1. Co<sub>2</sub>AuCuN (P4/mmm): DFT (PBEsol) (remark: not the ground state) unit cell volume 54.87 Å³, number of formula units Z 1, volume per atom 10.97 Å³
2. Pb5CdSeTe5 (P3m1): PET-OMAD-S (machine-learned potential) unit cell volume 376.9 Å³, number of formula units Z 1
3. Cs3As (P63cm): PBE+D3 unit cell volume 1124 Å³, number of atoms in the cell 24, volume per atom 46.82 Å³
4. SnSi<sub>3</sub>O<sub>6</sub> (R-3): r²SCAN+rVV10 cell volume V (hexagonal axes) 766.1 Å³, number of formula units Z 6
5. NiAs-type RhBi: r2SCAN meta-GGA conventional cell volume (Z = 2) 84.04 Å³
6. Cd3Pt4Li (I4/mmm): PET-OMAD-S (machine-learned potential) unit cell volume (16 atoms) 254.8 Å³, volume per atom 15.93 Å³
7. Ge<sub>7</sub>Si (P-43m): r²SCAN+rVV10 unit cell volume 177.8 Å³, number of atoms in the cell 8
8. Sc<sub>3</sub>As<sub>2</sub>Te (P-3m1): r2SCAN meta-GGA cell volume (6 atoms) 133.1 Å³
9. hollandite TiO2 (I4/m): DFT (PBEsol) unit cell volume 305.3 Å³, number of atoms in the cell 24
10. Na<sub>2</sub>CuAlP<sub>2</sub> (Ibam): r²SCAN+rVV10 volume of the unit cell (24 atoms) 426.0 Å³, volume per atom 17.75 Å³
11. Ti9Cr4Ni (P63/mmc): r2SCAN meta-GGA volume of the unit cell 437.4 Å³, number of atoms in the cell 28
12. V<sub>2</sub>CrRu<sub>9</sub> (P4/mmm): r2SCAN meta-GGA cell volume (Z = 1) 160.1 Å³
13. ScZrCo<sub>2</sub> (Cmmm): DFT (PBEsol) volume of the conventional unit cell (8 atoms) 121.6 Å³
14. ZrGaAl2 (I4/mmm): r2SCAN meta-GGA volume of the conventional unit cell 139.6 Å³, number of formula units Z 2
15. wurtzite beryllium monosulfide: PET-OMat-S (machine-learned potential) volume of the unit cell (4 atoms) 58.13 Å³
16. CdZnTe<sub>2</sub> (P3m1): bond-order (force field) conventional cell volume 122.8 Å³, number of formula units Z 1